SrMnCl₄ (I4₁/amd, tetragonal) / HSE / calculated min. direct gap: 5.72 eV
Rb2TiI4Br2 (C2/m) / r2SCAN+rVV10 / distance to the convex hull: 22 meV atom⁻¹ / cohesive energy of the solid: 3.09 eV/atom / crystallographic density Dx: 4.48 g/cm3 / spin-orbit-corrected formation energy per atom: -1.377 eV/atom
Pd5CuAg4 (P4/mmm) / r²SCAN / mean net atomic charge of Pd from Bader analysis: -0.16 e / mean net atomic charge of Cu from Bader analysis: 0.27 e / mean net atomic charge of Ag from Bader analysis: 0.13 e
DyCuAl (P-62m, hexagonal) / r²SCAN (remark: 4f moments left out) / total magnetic moment per atom: 0.0 μB per atom; vs observed: saturation moment per atom 2.89 μB (Fe2P type, printed per rare-earth atom)
Ag₅Sn (Cmmm, orthorhombic) / r²SCAN (remark: doubtful: two programs disagree under PBEsol) / optical extinction coefficient at a wavelength of 589 nm: 3.966 / optical constant n at 193 nm: 1.003
VO₃ (C2/m, monoclinic) / r2SCAN+rVV10 / first-order pressure coefficient of the electronic gap: 103 meV/GPa / calculated slope of Eg versus the natural logarithm of volume: -1.28 eV / calculated logarithmic volume derivative of the minimum direct bandgap: -1.22 eV / fractional change in magnetic moment per fractional change in volume: 0.01 / bulk modulus (K): 12.4 GPa
GaSnICl₄ (C2/m, monoclinic) / r2SCAN+rVV10 / calculated Eg^dir (with SOC): 2.92 eV
Cs₄SiBr₃ (I-43m, cubic) / a learned potential, on a structure that the potential relaxed and DFT didn't / volume after relaxation with a machine-learning interatomic potential instead of DFT: 44.19 Å³ per atom / E_f (MLIP energy and geometry, not DFT-relaxed): -1.528 eV/atom / machine-learned force field energy above the hull of competing phases (MLFF-optimised geometry, not optimised by DFT): 45 meV atom⁻¹
CsTc(SO₄)₂ (P-3, trigonal) / r²SCAN / effective density of states at the valence band edge at 300 K: 6.8e+20 per cm³ / depth of the opposite-spin valence-band top below the VBM: 0.76 eV
AlSb (P4₂/mnm, tetragonal), uniaxially strained by -1.5% along [110] / LC-ωPBE / calculated band gap: 5.3 eV; vs observed: unstrained AlSb (sphalerite, F-43m): band gap 1.6 eV (298 K)
NbRhIrZn (I-4m2) / r²SCAN (remark: metallic, and in good metals electrons carry most of the heat) / bulk-to-shear modulus ratio: 2.64 / longitudinal sound velocity vL: 5.35 km/s / transverse wave speed cT: 2.69 km/s / Debye-averaged speed of sound: 3.01 km/s / characteristic Debye temperature Θ: 366 K / minimum lattice thermal conductivity κ_min: 0.99 W/mK
La₇Mo₇O₃₀ (R-3, rhombohedral) / r2SCAN+U / elastic modulus c15: -6.4 GPa